Calculations on Al4CdSb4S (space group No. 160) with r2SCAN yield a high-frequency dielectric constant ε∞ (r2SCAN) of 9.19.
With r2SCAN, we obtain for AlS (space group No. 44) a high-frequency dielectric constant ε∞ (r2SCAN) of 5.21.
Calculations on Zn2HgSe3 (space group No. 9) with r2SCAN yield a high-frequency dielectric constant ε∞ (r2SCAN) of 7.87.
With r2SCAN, we obtain for Mo2V2LiNaO12 (space group No. 1) a high-frequency dielectric constant ε∞ (r2SCAN) of 5.41.
Calculations on zinc-blende CaTe with r2SCAN yield a high-frequency dielectric constant ε∞ (r2SCAN) of 3.94.
With r2SCAN, we obtain for LiBa3Nb2O5(BO3)2F (space group Amm2) a high-frequency dielectric constant ε∞ (r2SCAN) of 3.76.
With r2SCAN, we obtain for LaKGeSe4 (space group No. 4) a high-frequency dielectric constant ε∞ (r2SCAN) of 5.35.
Calculations on TiCu4Te4 (space group No. 215) with r2SCAN yield a high-frequency dielectric constant ε∞ (r2SCAN) of 11.50.
With r2SCAN, we obtain for wurtzite AlSb (space group P63mc) a high-frequency dielectric constant ε∞ (r2SCAN) of 10.00. Measurements on AlSb (cubic, F-43m) find an electronic permittivity of 9.88.
With r2SCAN, we obtain for In2CdGeN4 (space group No. 82) a high-frequency dielectric constant ε∞ (r2SCAN) of 8.60.